Calculated properties

- Ag2ZnAl (P4/mmm): r2SCAN elastic constant C11 189 GPa, elastic constant C12 39.8 GPa, elastic constant C13 104 GPa, elastic constant C33 128 GPa, elastic constant C44 72.6 GPa, elastic constant C66 5.6 GPa
- orthorhombic Mn3Ni2Pt3 (Immm): r2SCAN elastic constant C44 115 GPa, elastic constant C55 113 GPa, elastic constant C66 110 GPa
- orthorhombic Pt5Ga (Cmmm): r2SCAN elastic constant C44 88.0 GPa, elastic constant C55 82.7 GPa, elastic constant C66 69.5 GPa
- monoclinic LiPaCl6 (C2/m): r2SCAN+rVV10 elastic constant C46 -1.4 GPa
- monoclinic Y2ZnInAl (P2_1/m): r2SCAN elastic constant C46 3.7 GPa
- triclinic Ba7Nb3O15 (P1): r2SCAN elastic constant C24 1.7 GPa, elastic constant C25 4.9 GPa, elastic constant C26 5.1 GPa, elastic constant C34 3.2 GPa, elastic constant C35 -4.7 GPa, elastic constant C36 5.1 GPa
- monoclinic BaCu6Te6Se (P2): r2SCAN elastic constant C44 26.8 GPa, elastic constant C55 32.0 GPa, elastic constant C66 27.9 GPa, elastic constant C15 0.9 GPa, elastic constant C25 -3.3 GPa, elastic constant C35 2.6 GPa
- orthorhombic SrPdGa2Ge (Cmcm): r2SCAN elastic constant C44 36.7 GPa, elastic constant C55 55.4 GPa, elastic constant C66 40.8 GPa